hexagonal VTe2 (P-6m2), at the lattice parameters of MoTe2 by r²SCAN+rVV10 → magnetization M 0.3 Bohr magnetons per atom
tetragonal NbV3Cr4Al4 (P4mm) by r2SCAN → magnetization M 0.0 Bohr magnetons per atom
monoclinic Ce4MnBr5 (C2/m) by r²SCAN+rVV10 → magnetization M 0.0 Bohr magnetons per atom
trigonal Ca3AuI5 (P-3m1) by r²SCAN+rVV10 → magnetization M 0.0 Bohr magnetons per atom
tetragonal BaLaFeTaO6 (I-4), -0.8% uniaxial strain parallel to [100] by PBEsol → magnetization M 0.4 Bohr magnetons per atom
monoclinic CuSc2O3(TeO3) (Pc) by r²SCAN+rVV10 (remark: the magnetic order is undecided) → magnetization M 0.0 Bohr magnetons per atom
Fe5Co6In (Immm), +1.6% biaxial strain in the (001) plane by r2SCAN → magnetization M 2.1 Bohr magnetons per atom
TiGaGe (Cmcm) by r2SCAN → magnetization M 0.0 Bohr magnetons per atom
hexagonal W2Si3As3SeS3 (P-6) by r²SCAN+D4 → magnetization M 0.0 Bohr magnetons per atom
cubic Ba12Au6Zn (Im-3) by r2SCAN → magnetization M 0.1 Bohr magnetons per atom
triclinic MoCu6 (P-1) by r2SCAN → magnetization M 0.0 Bohr magnetons per atom
ZnAs2 (C2/c) by r2SCAN → magnetization M 0.0 Bohr magnetons per atom